Simulation summary

r²SCAN run on monoclinic O4 S2 Zn2 (P21, no. 4) finished: total magnetic moment per formula unit = 0.00 μB
HSE run on Heusler FeCo2Ge (Fm-3m) finished: total magnetic moment per formula unit = 6.0 μB
GGA-PBEsol run on cubic O3 Rb1 W1 (Pm-3m, no. 221) finished: total magnetic moment per formula unit = 0.00 μB
r²SCAN run on triclinic Ge1 O5 Te1 (P-1, no. 2) finished: total magnetic moment per formula unit = 0.00 μB
r2SCAN+rVV10 run on rhombohedral Bi1 Mn4 Se8 (R-3m, no. 166) finished: total magnetic moment per formula unit = 15.00 μB
r2SCAN+rVV10 run on Bi16Se3 (R-3m) finished: total magnetic moment per formula unit = 0.00 μB
r2SCAN+U run on trigonal K3 O8 V3 (P-3m1, no. 164) finished: total magnetic moment per formula unit = 0.00 μB
r²SCAN run on ZrRu3C (Pm-3m) finished: total magnetic moment per formula unit = 0.00 μB